First-principles data

Calculations on BaIrPd2Ga4 (R-3m, rhombohedral) with DFT (r2SCAN) yield a lightness (L*) of 77, a CIELAB a* of -2, a color parameter b* of 17 and a C* of 18.
Calculations on Tb4ZrAl15 (R-3m, rhombohedral) with DFT (r2SCAN) yield a lightness (L*) of 80, a CIELAB a* of -1, a color parameter b* of -1 and a C* of 1.
Calculations on Sr2PdPt3Sn4 (P-4m2, tetragonal) with DFT (r2SCAN) yield a lightness (L*) of 82, a CIELAB a* of 0.00, a color parameter b* of 12 and a C* of 12.
With DFT (r2SCAN), we obtain for Zr6RhN (P-1) a lightness (L*) of 79, a CIELAB a* of 0.00, a color parameter b* of 2 and a C* of 2.
With DFT (r2SCAN), we obtain for ZrNi5Al4 (P4/mmm, tetragonal) a lightness (L*) of 71, a CIELAB a* of 4, a color parameter b* of -2 and a C* of 4.
Calculations on CaLaPd2Al4 (Amm2) with DFT (r2SCAN) yield a lightness (L*) of 78, a CIELAB a* of 0.00, a color parameter b* of -2 and a C* of 2.
With DFT (r2SCAN), we obtain for La12YAl3 (P4/mmm, tetragonal) a lightness (L*) of 87, a CIELAB a* of -1, a color parameter b* of 2 and a C* of 2.
Calculations on WAl2 (P6_422, hexagonal) with DFT (r2SCAN) yield a lightness (L*) of 72, a CIELAB a* of 5, a color parameter b* of 16 and a C* of 17.
With DFT (r2SCAN), we obtain for TiPdCu (I4mm, tetragonal) a lightness (L*) of 73, a CIELAB a* of 4, a color parameter b* of -4 and a C* of 5.
Calculations on ordered Pd2Sb0.5As0.5 (Cmc2_1, orthorhombic) with DFT (r2SCAN) yield a lightness (L*) of 80, a CIELAB a* of 1, a color parameter b* of 2 and a C* of 2.
Calculations on Mg2CuZn (P4/mmm, tetragonal) with DFT (r2SCAN) yield a lightness (L*) of 95, a CIELAB a* of 0.00, a color parameter b* of 2 and a C* of 2.
Calculations on HgCd2 (I4/mmm) with DFT (r2SCAN) yield a lightness (L*) of 91, a CIELAB a* of 0.00, a color parameter b* of -4 and a C* of 5.